Calculated properties

Compound  Symmetry  Functional  Result
ZnSnF6  R-3, rhombohedral  rev-vdW-DF2  volume of the conventional unit cell (hexagonal axes, Z = 3) 320.9 Å³; volume per atom 13.37 Å³
KBa2O6Br  R-3, rhombohedral  r²SCAN  volume of the conventional unit cell (hexagonal axes, Z = 3) 453.3 Å³
Ti4C3N  Pm-3m, cubic  PET-MAD-S 1.6 (machine-learned potential)  volume of the conventional unit cell 80.41 Å³; number of atoms in the cell 8; volume per atom 10.05 Å³
TaMo3  Cmcm  GGA-PBEsol  volume of the conventional unit cell (16 atoms) 253.1 Å³; volume per atom 15.82 Å³
face-centered cubic Al  -  PET-OMat-S (machine-learned potential)  volume of the conventional unit cell 65.70 Å³; number of atoms in the cell 4; volume per atom 16.43 Å³
Mg6NAsBi2  Fm-3m, cubic  r²SCAN  volume of the conventional unit cell (40 atoms) 818.9 Å³
YGa2N3  Immm, orthorhombic  GGA-PBEsol  volume of the conventional unit cell (Z = 2) 134.4 Å³
Ru2Co3Rh  Pmm2, orthorhombic  GGA-PBEsol  volume of the conventional unit cell (Z = 1) 71.50 Å³